Calculated properties

amorphous Si44Ge16Se26Te14 by r²SCAN+rVV10 (remark: a learned potential made the glass) → ρ 3.902 g cm⁻³, Young modulus 43.713 GPa, mean coordination number 3.207, mean bond length 2.413 angstrom, ΔEf -0.041 eV/atom
nickel iridium silicide (Ni₆Ir₂Si) in C2/m, monoclinic by DFT (r2SCAN) → magnetic moment at the Ir site 0.30 μB
intermetallic Y₂CoAuAl₄ in Amm2, orthorhombic by DFT (r2SCAN) → imaginary part of the dielectric constant due to interband transitions at 0.5 eV 35, imaginary part of the dielectric constant due to interband transitions at 0.75 eV 24, imaginary part of the dielectric constant due to interband transitions at 1 eV 17, imaginary part of the dielectric constant due to interband transitions at 1.25 eV 22, imaginary part of the dielectric constant due to interband transitions at 1.5 eV 29, imaginary part of the dielectric constant due to interband transitions at 2 eV 23
InB4N2As3 in R3m by DFT (r2SCAN) → mean density of states in a window of roughly ±0.2 eV centred on EF 0.125 states/eV per atom
intermetallic La₃MgPd₁₂ in P4/mmm, tetragonal by DFT (r2SCAN) → bulk modulus B 122 GPa
intermetallic Ca₄IrIn in C2/c, monoclinic by DFT (r2SCAN) → worst-axis ρ0λ 44.2 ×10⁻¹⁶ Ω m²
PoS₅Tl₁₂ in C2/m, monoclinic by r²SCAN+rVV10 → g(EF) 0.045 per eV per atom
Sr7In3O2 in Cmmm by DFT (r2SCAN) → bulk modulus B 40 GPa
calcium hafnium vanadium oxide (Ca₂HfVO₆) in C2/m, monoclinic by r²SCAN+U → avg. Bader vol. (Ca) 11.8 Å3, avg. Bader vol. (Hf) 9.7 Å3, avg. Bader vol. (V) 6.7 Å3, avg. Bader vol. (O) 13.0 Å3
amorphous (HfO₂)₀.₇₁(MgO)₀.₁₉₇(Al₂O₃)₀.₀₉₃ by r²SCAN+rVV10 (remark: a learned potential made the glass; this method failed its lab check; its conductivities tend to be low) → Allen–Feldman κ at 100 K 0.379 W m-1 K-1, Allen–Feldman κ at 150 K 0.543 W m-1 K-1, Allen–Feldman κ at 200 K 0.672 W m-1 K-1, Allen–Feldman κ at 250 K 0.768 W m-1 K-1, Allen–Feldman κ at 400 K 0.923 W m-1 K-1, Allen–Feldman κ at 500 K 0.972 W m-1 K-1
Ba₂C₆CaN₆O₆ in R3̄, rhombohedral by DFT (r2SCAN) → rms atomic displacement of barium per Cartesian direction at 298 K 0.101 angstrom, rms atomic displacement of calcium per Cartesian direction at 298 K 0.099 angstrom, rms atomic displacement of carbon per Cartesian direction at 298 K 0.094 angstrom, rms atomic displacement of oxygen per Cartesian direction at 298 K 0.110 angstrom, rms atomic displacement of nitrogen per Cartesian direction at 298 K 0.106 angstrom
C₄SiTi₂W in P3m1, trigonal by DFT-PBEsol (remark: without LO-TO splitting) → maximum zone-center phonon frequency (no LO-TO splitting) 788 cm⁻¹
intermetallic HfTa₂Ga₂ in P4/mbm, tetragonal by DFT (r2SCAN) → g(EF) 0.52 per eV per atom
LaRhGa in Pnma by DFT (r2SCAN) → volume-normalized absorption cross section of a small nanosphere in water (400–700 nm) 14 μm²/μm³, volume-normalized absorption cross section of a small nanosphere in water (700–1350 nm) 5.3 μm²/μm³
amorphous Ge11Se81S8 by r²SCAN with HSE06's shift (remark: a learned potential made the glass) → n at 1550 nm 2.486
intermetallic CoNiAl₂ in Fm3̄m, cubic by AM05 → formation enthalpy -0.62 eV/atom
CsFN₂ in C2/m, monoclinic by r²SCAN+rVV10 → energy above the ground-state hull 76 meV atom⁻¹, cohesive energy Ec 4.22 eV/atom, mass density 3.14 g cm⁻³
As₂S₅ (arsenic(V) sulfide) in Fdd2, orthorhombic by r²SCAN+rVV10 → mean atomic volume 27.5 Å³ per atom
As₂CaO₆ in P3̄1m, trigonal, Caᵢ by r²SCAN with HSE06 band edges (remark: further charges may be stable) → PL band width W(300 K) for hole capture by the 0 state 0.70 eV
ordered Na₀.₅Li₀.₅MgI₃ in Cm, monoclinic by PET-MAD-S 1.6 (machine-learned potential) → lowest optical phonon frequency at Γ (imaginary shown as negative) 27.79 cm⁻¹
intermetallic MgYIr₂Ga₂ in P3̄m1, trigonal by MACE-MPA-0 (machine-learned potential) → lowest optical phonon frequency at Γ (imaginary shown as negative) 40.68 cm⁻¹
Chevrel-phase PuMo6Se8 in R-3 by DFT (r2SCAN) → mean atomic volume 20.8 Å³ per atom
iron aluminum fluoride (FeAlF₅) in Immm, orthorhombic by DFT (r2SCAN) → lowest optical phonon frequency at Γ (imaginary shown as negative) 26.83 cm⁻¹
intermetallic La₂LuNi₉ in R3̄m, rhombohedral by SOGGA (remark: doubtful: it includes the strain energy of another functional's geometry) → formation enthalpy -0.33 eV/atom
CHfTeZr in P6₃mc, hexagonal, Hᵢ⁰, 32-atom cell, μi = μi(pure element) by r²SCAN+SOC → E_form 0.91 eV
barium manganese palladium arsenide (Ba₂MnPd₄As₃) in P4̄m2, tetragonal by DFT (r2SCAN) → closest Mn–Pd contact distance 2.59 angstrom, closest Pd–As contact distance 2.59 angstrom, closest Ba–Pd contact distance 3.40 angstrom
intermetallic Lu₂Ga in I4/mmm, tetragonal by optPBE-vdW → lowest optical phonon frequency at Γ (imaginary shown as negative) 82.88 cm⁻¹
intermetallic Y₃VFe₈ in R3m, rhombohedral by r²SCAN + SOC → μ₀M_spin 0.85 T
VWMnCo9 in R3m by DFT (r2SCAN) → unsigned on-site spin magnetic moment (V, w/ SOC) 1.51 μB, unsigned on-site spin magnetic moment (W, w/ SOC) 0.36 μB, unsigned on-site spin magnetic moment (Mn, w/ SOC) 3.48 μB, total ms (with SOC) 13.08 μB per formula unit
ordered Rb₀.₅K₀.₅ClF₄ in I4̄, tetragonal by r²SCAN + SOC → hole-band spin splitting 0.00 meV, conduction-band spin splitting 2 meV
intermetallic Sc₂CoNi₃ in R3̄m, rhombohedral by DFT (r2SCAN) → g(EF) 0.60 per eV per atom
CaYAgS3 in P21/m, (010) surface, 7.8 Å film by DFT (r2SCAN) → surface energy σ 0.76 J/m^2